Calculated properties

compound; functional; remark; result
cementite-type Pd3P; r²SCAN; -; "elastic stiffness C44 26.4 GPa; elastic stiffness C55 49.7 GPa; elastic stiffness C66 56.9 GPa"
amorphous Si78La22 oxynitride with 35% N; r2SCAN+rVV10; a learned potential made the glass; "harmonic lattice specific heat CV at 100 K 0.193 J g⁻¹ K⁻¹; harmonic lattice specific heat CV at 150 K 0.299 J g⁻¹ K⁻¹; harmonic lattice specific heat CV at 200 K 0.388 J g⁻¹ K⁻¹; harmonic lattice specific heat CV at 250 K 0.463 J g⁻¹ K⁻¹; harmonic lattice specific heat CV at 300 K 0.526 J g⁻¹ K⁻¹; harmonic lattice specific heat CV at 400 K 0.618 J g⁻¹ K⁻¹"